{"compound": "rhombohedral Mg2FePtO6", "space_group": "R3, rhombohedral", "system": "300 K", "method": "r2SCAN+U", "phonon frequency below which 50% of the heat is carried for a grain size of 100 nm [cm-1]": 90, "phonon frequency below which 90% of the heat is carried for a grain size of 100 nm [cm-1]": 220}
{"compound": "tetragonal RbCaSb", "space_group": "P4/nmm, tetragonal", "system": "300 K", "method": "r2SCAN+rVV10", "phonon frequency below which 50% of the heat is carried for a grain size of 100 nm [cm-1]": 53, "phonon frequency below which 90% of the heat is carried for a grain size of 100 nm [cm-1]": 182}